Calculated properties

| Crystal | Symmetry | Case | Functional | Vacuum work function [eV] |
|---|---|---|---|---|
| AgF | - | sheet | AM05 | 6.06 |
| Mg7Au2In | I4/mmm, No. 139 | (114) surface | r²SCAN+rVV10 | 3.95 |
| Zr3Os | I-42m | (100) surface | DFT (r2SCAN) | 3.53 |
| Er2GaS | Cmcm, No. 63 | (101) surface | r²SCAN+rVV10 | 3.40 |
| Sr2Ca2Mg | I4/mmm, No. 139 | (100) surface, 4.2 Å thick | hybrid DFT (HSE06) | 2.83 |
| YMn8Fe4 | Cm | (001) surface, ending in 2 Fe over Y | DFT (r2SCAN) | 3.38 |
| PtBe | P2_13, No. 198 | (100) surface | DFT (r2SCAN) | 5.10 |
| V6SiC3 | P2_1/m, No. 11 | (10-2) surface | DFT (r2SCAN) | 4.47 |
| ScPd4Ga2Al | R-3m, No. 166 | (10-10) surface, 6.3 Å thick | rev-vdW-DF2 | 4.16 |
| Ca6PdBi2 | - | (10-10) slab, approximately 7 Å thick, indexed in the ordered unit cell, with Y on the outermost Ca sites | hybrid DFT (HSE06) | 3.23 |
| Ta5MoTe4 | Cmmm, No. 65 | (010) surface | DFT (LDA) | 3.92 |
| V3Al2C | P4_132, No. 213 | (111) surface, terminated by V3C over Al | DFT (r2SCAN) | 3.75 |